## C₁₆H₂₀O₃ (P1̄, no. 2)
r2SCAN results
r2SCAN band gap without spin-orbit coupling: 2.16 eV

## Y2PtN2 (I4/mmm)
r2SCAN results
DOS at the Fermi level (SOC included): 0.07 per eV per atom
cohesive energy with SOC: 6.19 eV/atom

## Zr2VCo2 (Immm)
r2SCAN results
width of the photon-energy range with hyperbolic dispersion: 0.00 eV
mean imaginary part of the interband dielectric function from 800 to 2500 nm: 52

## Rb2CeO3 (C2/m)
r2SCAN results
V/N: 19 Å³/atom

## PbTi(BO₃)₂ (R3̄, no. 148)
r2SCAN shifted to the HSE06 gap results
ordinary refractive index at 589 nm: 2.17
real part of the refractive index for E ∥ c at 589 nm: 2.08

## Ga₇AlAs₈ (F4̄3m, no. 216)
HSE06 + SOC results
σ/τ at zero doping and T = 900 K: 0.00065 ×10¹⁸ per Ω m s

## half-Heusler DyPtBi
r2SCAN results
reflectivity (450 nm): 53 %
reflectivity (550 nm): 49 %
reflectivity (633 nm): 49 %
reflectivity (650 nm): 49 %

## Ti₃Mo₂Co (P4/mmm, no. 123)
r2SCAN results
C11: 233 GPa
C12: 157 GPa
C13: 122 GPa
C33: 272 GPa
C44: 26.0 GPa
C66: 29.1 GPa

## vanadium sesquioxide (V₂O₃) (Iba2, no. 45), (011) face, terminated by O over VO, O and 2 V, from the bulk band edges
HSE06 results
surface electron affinity (EA): 2.7 eV

## johannsenite (CaMnSi₂O₆), (111̄) face, terminated by CaO over Si, from the bulk band edges
HSE06 results
E_vac − E_VBM: 5.4 eV

## Y₃Au₂Zn₉ (Immm, no. 71)
r2SCAN results
formation energy from the elements: -0.5 eV/atom

## CuGaAl (P4₂/mmc, no. 131)
r2SCAN results
number of 3p electrons per aluminum atom in filled states: 2.2
occupied Al 3p band center relative to the Fermi level: -3.76 eV

## Hf₃Ge₂P (Immm, no. 71)
r2SCAN results
electronic density of states at the Fermi level N(EF): 0.33 per eV per atom

## RbK₃Ag₂Sb₂ (Pm, no. 6)
r2SCAN+rVV10 results
average Bader charge of Rb: 0.71 e
average Bader charge of K: 0.75 e
average Bader charge of Ag: -0.34 e
average Bader charge of Sb: -1.14 e

## Cr₂ZrO₄ (I4₁/a, no. 88)
r2SCAN+U results
magnetic moment: 0.0 μ_B/atom

## MgSc₂SnO₆ (R3, no. 146)
r2SCAN results
remark: without LO-TO splitting
highest optical phonon frequency at Γ: 650 1/cm